Simulation summary

Cu2(PO4)F (space group C2/c)
functional: DFT (r2SCAN)
Δa/a0 in percent at a ΔV/V0 of 1%: 0.27
per cent change in b-axis length for a unit-cell volume change of 1 per cent: 0.25
linear strain along c (%) per 1% increase in volume: 0.43

Fe2SrAs2 (space group #139)
functional: DFT (r2SCAN)
Δa/a0 in percent at a ΔV/V0 of 1%: 0.27
linear strain along c (%) per 1% increase in volume: 0.46

Ru8La3B6 (space group #69)
functional: DFT (r2SCAN)
remark: In frozen waves, with the same functional and other k-points, the mode nearest to the one at 38i cm⁻¹ lies at 5, so that frequency is doubtful
Δa/a0 in percent at a ΔV/V0 of 1%: 0.33
per cent change in b-axis length for a unit-cell volume change of 1 per cent: 0.35
linear strain along c (%) per 1% increase in volume: 0.32